* Al6 Cl1 F1 Na4 O24 Si6 Tl4 (No. 195), temperature: 300: Boltzmann equation in PET-MAD, on a structure that the potential relaxed and DFT didn't κC/(κP + κC) at 300 K (phonon BTE, ML potential) 66.05 %, fractional four-phonon scattering rate Γ4/Γ_tot of heat-carrying phonons at 300 K from the Boltzmann transport equation (BTE) using an ML interatomic potential 11.0 %, Λ at κ_cum/κL = 0.5 (MLP-based phonon BTE, 300 K) 1.1 nm, κL along a at 300 K (MLIP, BTE) 0.98 W/m·K, κ_lat along the b axis at 300 K from the phonon Boltzmann equation with a machine-learned potential 0.98 W/m·K, c-axis lattice thermal conductivity at 300 K from the Boltzmann transport equation with a machine-learned potential 0.98 W/m·K
* CrRe2Au2HgB6P12 (P-62m), temperature: 300: Boltzmann equation in PET-MAD, on a structure that the potential relaxed and DFT didn't κC/(κP + κC) at 300 K (phonon BTE, ML potential) 1.68 %, fractional four-phonon scattering rate Γ4/Γ_tot of heat-carrying phonons at 300 K from the Boltzmann transport equation (BTE) using an ML interatomic potential 7.9 %, Λ at κ_cum/κL = 0.5 (MLP-based phonon BTE, 300 K) 81.3 nm, κL along a at 300 K (MLIP, BTE) 22.62 W/m·K, κ_lat along the b axis at 300 K from the phonon Boltzmann equation with a machine-learned potential 22.62 W/m·K, c-axis lattice thermal conductivity at 300 K from the Boltzmann transport equation with a machine-learned potential 20.90 W/m·K
* HfTiNiPtSn2 (P3m1), temperature: 300: Boltzmann equation in PET-MAD, on a structure that the potential relaxed and DFT didn't κC/(κP + κC) at 300 K (phonon BTE, ML potential) 1.87 %, fractional four-phonon scattering rate Γ4/Γ_tot of heat-carrying phonons at 300 K from the Boltzmann transport equation (BTE) using an ML interatomic potential 3.8 %, Λ at κ_cum/κL = 0.5 (MLP-based phonon BTE, 300 K) 56.3 nm, κL along a at 300 K (MLIP, BTE) 8.14 W/m·K, κ_lat along the b axis at 300 K from the phonon Boltzmann equation with a machine-learned potential 8.14 W/m·K, c-axis lattice thermal conductivity at 300 K from the Boltzmann transport equation with a machine-learned potential 5.15 W/m·K
* Mg2ScNbO6 (R3), temperature: 300: Boltzmann equation in PET-MAD, on a structure that the potential relaxed and DFT didn't κC/(κP + κC) at 300 K (phonon BTE, ML potential) 6.00 %, Λ at κ_cum/κL = 0.5 (MLP-based phonon BTE, 300 K) 34.3 nm, κL along a at 300 K (MLIP, BTE) 7.71 W/m·K, κ_lat along the b axis at 300 K from the phonon Boltzmann equation with a machine-learned potential 7.71 W/m·K, c-axis lattice thermal conductivity at 300 K from the Boltzmann transport equation with a machine-learned potential 7.18 W/m·K
* As2 Hg1 O6 (No. 162), temperature: 300, grain: 50: Boltzmann equation in PET-MAD, on a structure that the potential relaxed and DFT didn't κC/(κP + κC) at 300 K (phonon BTE, ML potential) 4.40 %, fractional four-phonon scattering rate Γ4/Γ_tot of heat-carrying phonons at 300 K from the Boltzmann transport equation (BTE) using an ML interatomic potential 5.3 %, Λ at κ_cum/κL = 0.5 (MLP-based phonon BTE, 300 K) 11.3 nm, κL along a at 300 K (MLIP, BTE) 10.43 W/m·K, κ_lat along the b axis at 300 K from the phonon Boltzmann equation with a machine-learned potential 10.43 W/m·K, c-axis lattice thermal conductivity at 300 K from the Boltzmann transport equation with a machine-learned potential 3.47 W/m·K
* BaTiWCo2SiAs2 (P3m1), temperature: 300: Boltzmann equation in PET-MAD, on a structure that the potential relaxed and DFT didn't κC/(κP + κC) at 300 K (phonon BTE, ML potential) 0.93 %, fractional four-phonon scattering rate Γ4/Γ_tot of heat-carrying phonons at 300 K from the Boltzmann transport equation (BTE) using an ML interatomic potential 3.2 %, Λ at κ_cum/κL = 0.5 (MLP-based phonon BTE, 300 K) 31.6 nm, κL along a at 300 K (MLIP, BTE) 8.41 W/m·K, κ_lat along the b axis at 300 K from the phonon Boltzmann equation with a machine-learned potential 8.41 W/m·K, c-axis lattice thermal conductivity at 300 K from the Boltzmann transport equation with a machine-learned potential 3.42 W/m·K
* Cu1 O2 Pt1 (No. 53), temperature: 300: Boltzmann equation in PET-MAD, on a structure that the potential relaxed and DFT didn't κC/(κP + κC) at 300 K (phonon BTE, ML potential) 0.58 %, fractional four-phonon scattering rate Γ4/Γ_tot of heat-carrying phonons at 300 K from the Boltzmann transport equation (BTE) using an ML interatomic potential 14.6 %, Λ at κ_cum/κL = 0.5 (MLP-based phonon BTE, 300 K) 105.8 nm, κL along a at 300 K (MLIP, BTE) 31.75 W/m·K, κ_lat along the b axis at 300 K from the phonon Boltzmann equation with a machine-learned potential 19.35 W/m·K, c-axis lattice thermal conductivity at 300 K from the Boltzmann transport equation with a machine-learned potential 27.15 W/m·K
* La1 O6 Y3 (No. 206), temperature: 300: Boltzmann equation in PET-MAD, on a structure that the potential relaxed and DFT didn't κC/(κP + κC) at 300 K (phonon BTE, ML potential) 9.46 %, fractional four-phonon scattering rate Γ4/Γ_tot of heat-carrying phonons at 300 K from the Boltzmann transport equation (BTE) using an ML interatomic potential 2.5 %, Λ at κ_cum/κL = 0.5 (MLP-based phonon BTE, 300 K) 86.8 nm, κL along a at 300 K (MLIP, BTE) 6.81 W/m·K, κ_lat along the b axis at 300 K from the phonon Boltzmann equation with a machine-learned potential 6.81 W/m·K, c-axis lattice thermal conductivity at 300 K from the Boltzmann transport equation with a machine-learned potential 6.81 W/m·K
* Mg4 S5 Zn1 (No. 119), temperature: 300, grain: 20: Boltzmann equation in PET-MAD, on a structure that the potential relaxed and DFT didn't κC/(κP + κC) at 300 K (phonon BTE, ML potential) 0.99 %, fractional four-phonon scattering rate Γ4/Γ_tot of heat-carrying phonons at 300 K from the Boltzmann transport equation (BTE) using an ML interatomic potential 9.0 %, Λ at κ_cum/κL = 0.5 (MLP-based phonon BTE, 300 K) 67.9 nm, κL along a at 300 K (MLIP, BTE) 21.43 W/m·K, κ_lat along the b axis at 300 K from the phonon Boltzmann equation with a machine-learned potential 21.43 W/m·K, c-axis lattice thermal conductivity at 300 K from the Boltzmann transport equation with a machine-learned potential 12.41 W/m·K